Calculated properties

Sc2(SeO3)2(SeO4) in P21/c
functional: r2SCAN
formation energy from the elements: -1.84 eV atom⁻¹

FeV3P4 in Pm
functional: PET-OMat-S (machine-learned potential)
formation energy from the elements: -0.73 eV atom⁻¹

CoMoN2 in P63mc
functional: PBEsol
formation energy from the elements: -0.24 eV atom⁻¹

LuTaO4 in P2/c
functional: rev-vdW-DF2
formation energy from the elements: -3.44 eV atom⁻¹

chalcopyrite CuBSe2 in I-42d
functional: r2SCAN+rVV10
formation energy from the elements: -0.19 eV atom⁻¹

CsKO in C2/m
functional: PBEsol
formation energy from the elements: -1.04 eV atom⁻¹

LuPtGe in Pnma
functional: r2SCAN
formation energy from the elements: -1.18 eV atom⁻¹

ordered MgAgAs0.5P0.5 in P4mm, superlattice period 1 + 1
functional: r2SCAN+D3(BJ)
formation energy from the elements: -0.36 eV atom⁻¹

In5Te6 in C2/m
functional: PET-OMAD-S (machine-learned potential)
formation energy from the elements: -0.28 eV atom⁻¹

SiBC2 in P-4m2
functional: r2SCAN
formation energy from the elements: 0.23 eV atom⁻¹

LiCaPb in P-6m2
functional: r2SCAN
formation energy from the elements: -0.60 eV atom⁻¹

HfCuZn in P-6m2
functional: LDA
formation energy from the elements: -0.22 eV atom⁻¹

Hf2TcSi2 in P4/mbm
functional: r2SCAN
formation energy from the elements: -0.85 eV atom⁻¹

C8H20N6S2 in Cc
functional: r2SCAN+rVV10
formation energy from the elements: -0.17 eV atom⁻¹

Tl2SrFe3F12 in C2/m
functional: r2SCAN+U
formation energy from the elements: -2.75 eV atom⁻¹

rock-salt GaP
functional: HSE06
remark: doubtful: it includes the strain energy of another functional's geometry
formation energy from the elements: 0.01 eV atom⁻¹
lab value: GaP (sphalerite, F-43m): formation enthalpy = -24.4 kcal/mol (298 K, dissociation pressure)

NaSbSe2 in R-3m
functional: HSE06
remark: doubtful: it includes the strain energy of another functional's geometry
formation energy from the elements: -0.67 eV atom⁻¹

Ba2CaSe3 in P-3m1
functional: r2SCAN+rVV10
formation energy from the elements: -2.34 eV atom⁻¹

ordered MgYRh2Sn0.5Si1.5 in P-1, ordered P-1 structure with 42% unlike-atom pairs
functional: PBEsol
formation energy from the elements: -0.85 eV atom⁻¹

ordered Hg0.25Zn0.75Se0.125S0.125Te0.75 in Cm
functional: r2SCAN
formation energy from the elements: -0.50 eV atom⁻¹

Y2Fe3Al9 in C2/c
functional: r2SCAN
formation energy from the elements: -0.36 eV atom⁻¹

V2PdNi3 in P4/mmm
functional: PBEsol
formation energy from the elements: -0.14 eV atom⁻¹

RbAu3Se2 in P-3m1
functional: rev-vdW-DF2
formation energy from the elements: -0.39 eV atom⁻¹

Rh3CuAl4 in Pmmm
functional: r2SCAN
formation energy from the elements: -0.92 eV atom⁻¹

HoIrGe2 in Immm
functional: r2SCAN
formation energy from the elements: -0.87 eV atom⁻¹

Ca2LiCdGa6 in P-4m2, superlattice period 1 + 1
functional: r2SCAN
formation energy from the elements: -0.43 eV atom⁻¹

LaInZnSn in Pmmm
functional: SCAN+rVV10
remark: doubtful: it includes the strain energy of another functional's geometry
formation energy from the elements: -0.51 eV atom⁻¹

AlBrI2 in Cm
functional: r2SCAN+D3(BJ)
formation energy from the elements: -1.14 eV atom⁻¹

Fe2Ru5Si in Pbam
functional: HSE06
remark: not the ground state
formation energy from the elements: -0.16 eV atom⁻¹

GaZn2Ge in R3m
functional: r2SCAN
formation energy from the elements: 0.19 eV atom⁻¹

SrCu3 in R-3m
functional: r2SCAN
formation energy from the elements: -0.07 eV atom⁻¹

Ti2VAlC in P4/mmm
functional: r2SCAN
formation energy from the elements: -0.59 eV atom⁻¹